Simulation summary

EuAl2Cl8 in P2/c / r2SCAN+rVV10 / mean on site force constant (Eu) 73 N/m / mean on site force constant (Al) 264 N/m / mean on site force constant (Cl) 95 N/m
Zn2Ge3O8 in P4332 / r2SCAN meta-GGA / lattice thermal conductivity in its best direction at 300 K by the Boltzmann equation in r2SCAN 10.97 W/(m K) / ratio of the lattice thermal conductivity to the linear expansion at 300 K in r2SCAN 2.08 MW/m
D022 Pt₃V, at 600 K / r2SCAN meta-GGA (remark: metallic, and in good metals electrons carry most of the heat; the lattice part leaves out scattering by electrons, so may be too high) / lattice thermal conductivity 2.9 W/(m K) / isotopically pure lattice thermal conductivity 2.9 W/(m K) / lattice thermal conductivity in 100 nm grains 2.5 W/(m K) / lattice thermal diffusivity 1.1 mm²/s / isochoric heat capacity 2.78 MJ/(m³ K) / heat capacity weighted anharmonic linewidth percent of frequency 2.7
C11H14ClNO3S in P-1 / r2SCAN+rVV10 / nearest neighbours (H–N) 1.02 Å / nearest neighbours (C–H) 1.08 Å / nearest neighbours (C–O) 1.21 Å / nearest neighbours (C–C) 1.39 Å / nearest neighbours (O–S) 1.43 Å / nearest neighbours (C–Cl) 1.73 Å
InGaN₂ (100) [Pmc2₁] [wurtzite (11-20)]/copper zinc germanium selenide (001) [I-42m] / r2SCAN+rVV10 / work of separation 1.30 J/m² / shortest distance across 1.91 Å / interface dipole 0.14 eV
Co3PtNi2 in P3m1 / v2-sregTM / net magnetic moment 1.16 μB/atom
LiSSbSe in No. 9 / r2SCAN meta-GGA / calculated least direct gap with spin-orbit coupling 0.12 eV
As₃GeS₂Sc₆ in No. 12 / r2SCAN meta-GGA / interband ε2 (3 eV) 11 / interband ε2 (5 eV) 7.8
C₃NSc₈ in No. 166 / r2SCAN meta-GGA / bulk modulus 94 GPa
AuCu3-type ScIn3 in Pm-3m / r2SCAN meta-GGA / formation energy -0.40 eV/atom
ordered NiGa₀.₅Al₀.₅ in No. 123 / HSE06 hybrid DFT (remark: doubtful: it includes the strain energy of another functional's geometry) / formation energy -0.58 eV/atom
Nb6Mo5Cr in Immm / r2SCAN meta-GGA / states at the Fermi level per eV per atom of its element (Nb 4d) 0.44 / states at the Fermi level per eV per atom of its element (Mo 4d) 0.53 / states at the Fermi level per eV per atom of its element (Cr 3d) 0.81
Hf₃Y in No. 194 / r2SCAN meta-GGA / permittivity at 633 nm (ε1) 0.89 / permittivity at 633 nm (ε2) 24
K2Pb2Te2S in C2/m / HSE06 hybrid DFT / calculated band gap 1.22 eV
wurtzite AlN in P63mc, B on Al's site next to interstitial N / HSE06 hybrid DFT (remark: the host may rearrange around B_Al–N_i(-3); B_Al–N_i(-3) may not be converged) / net spin moment (charge -3) 0 μB
MoO₄RbTl in No. 11 / r2SCAN meta-GGA / electrons per atom (filled shells, Rb 4p) 6.0 / band centre from the valence band top (filled shells, Rb 4p) -9.18 eV / electrons per atom (filled shells, Tl 6s) 1.8 / band centre from the valence band top (filled shells, Tl 6s) -3.07 eV / electrons per atom (filled shells, Tl 6p) 0.6 / band centre from the valence band top (filled shells, Tl 6p) -2.78 eV
Au₂CaS₄Sn in No. 23, holes / r2SCAN with spin–orbit coupling / Seebeck coefficient at 300 K (doping 1e+18 per cm³) 463 μV/K / Seebeck coefficient at 300 K (doping 1e+19 per cm³) 268 μV/K / Seebeck coefficient at 300 K (doping 1e+20 per cm³) 100 μV/K / Seebeck coefficient at 300 K (doping 1e+21 per cm³) 28 μV/K
Si₃Y₃Zn in No. 44 / r2SCAN meta-GGA / elastic constant (C11) 194 GPa / elastic constant (C12) 60.1 GPa / elastic constant (C13) 41.4 GPa / elastic constant (C22) 143 GPa / elastic constant (C23) 42.6 GPa / elastic constant (C33) 200 GPa
O₉Se₃Zn in No. 9 / r2SCAN meta-GGA / mean electron effective mass 1.80 m_e
Mo₃Ti₂ in No. 139, spin-orbit: if heavy / r2SCAN with the coupling to phonons / Sommerfeld coefficient γ in r2SCAN, with any correction for spin-orbit coupling 34.31 mJ/(mol K²)
MnVTe3 in P21/m / r2SCAN+rVV10 / electrons per atom (filled shells, Te 5p) 4.5 / band centre from the Fermi level (filled shells, Te 5p) -3.01 eV
FeLi₃Ni₄O₈ in No. 2 / HSE06 hybrid DFT / calculated least direct gap 2.19 eV
MnO₆SnSr₂ in No. 87, +1.2% biaxial strain in the (001) plane / DFT (PBEsol) / lowest optical phonon at the zone centre (negative if imaginary) -70.73 cm⁻¹
(In₂O₃)₀.₇₇(Ga₂O₃)₀.₂₃ glass / r2SCAN+rVV10 (remark: a learned potential made the glass) / density 6.605 g/cm³ / Young's modulus 107.408 GPa / mean coordination of the cations 5.450 / mean bond length 2.113 Å / formation energy -1.827 eV/atom